DFT results

PBEsol predicts that AgAuMg2 (Fm-3m) has a unit cell volume of 278.6 Å³ and a number of formula units Z of 4.
HSEsol gives Cd15Hg8Mg8Se32Zn (P-4) a volume of the conventional unit cell (64 atoms) of 1754 Å³ and a volume per atom of 27.41 Å³.
PBEsol gives Pb3S3SeZn (P3m1) a cell volume (8 atoms) of 236.7 Å³.
SevenNet-l3i5 (machine-learned potential) gives ZnSn4S5 (I4/mmm) a cell volume (Z = 2) of 496.4 Å³.
r2SCAN gives AlPt2Sr2 (Fdd2) a volume of the conventional unit cell (Z = 8) of 963.6 Å³.
rev-vdW-DF2 predicts that S5Sb8SeTe6 (Pm) has a volume of the unit cell of 570.5 Å³, a number of atoms in the cell of 20 and a volume per atom of 28.53 Å³.
PET-OMat-S (machine-learned potential) predicts that GeN4SiSn2 (Cm) has a unit cell volume (16 atoms) of 218.4 Å³ and a volume per atom of 13.65 Å³.
PET-OMat-S (machine-learned potential) predicts that Cu3PdPt2 (P4/mmm) has a conventional cell volume of 82.47 Å³, a number of formula units Z of 1 and a volume per atom of 13.75 Å³.
r2SCAN gives Ba2IrN2Pt (C2/m) a volume of the unit cell of 276.8 Å³ and a number of formula units Z of 2.
SevenNet-0 (machine-learned potential) gives Au3Zn (P-6m2) a unit cell volume of 70.28 Å³ and a number of formula units Z of 1.
r2SCAN gives Cu3HfSe4 (P-43m) a volume of the unit cell of 184.2 Å³ and a number of formula units Z of 1.
rVV10 gives C6H4INO (P21) a cell volume (Z = 2) of 323.6 Å³.